Computed values

formula & space group & method & elastic shear modulus [GPa] & elastic modulus [GPa] \\
\hline
CaMgCoNi3 & R3m & PBEsol & 56 & 145 \\